When a (0 1 0) slab of monoclinic Cu4Pd (C2/m) (3.7 Å film) is calculated with PBEsol, the density of states within about 0.2 eV of the Fermi energy is 0.352 states/eV per atom.